compound & symmetry & system & method & result \\
\hline
Rb2Eu2BiSb & P4mm & - & r²SCAN+rVV10 shifted to the HSE06 gap & calculated onset energy in excess of the band gap Eg 0.11 eV; energy at which direct absorption first reaches 10 per micrometre 1.74 eV; absorption coefficient at 589 nm from direct transitions 8.9 per μm; maximum theoretical PV efficiency for a 0.5-micrometer-thick absorber (direct absorption only) 28.4 % \\
zinc-blende SiSn & - & (111) plane strained biaxially by +0.75% & GGA-PBEsol & average volume per atom 27.3 Å3/atom \\
TiMnSb & Pnma & - & r²SCAN with spin–orbit coupling & orbital magnetic moment of titanium with spins along the a axis -0.023 μB \\
AgCu2PS4 & I-42m & As_S defect & r²SCAN with HSE06 band edges & zero-phonon transition energy for hole capture by the q = -1 defect 1.32 eV; relaxation energy for hole capture in charge state -1 0.13 eV; mean energy of the phonons coupled to hole capture by a centre of charge -1 41 meV; lower-bound estimate of the Huang–Rhys parameter S for hole trapping in charge state -1 3.1; ΔEb (classical, nonradiative hole capture, q = -1) 2.77 eV; luminescence peak if a centre of charge -1 captures a hole radiatively 1.19 eV \\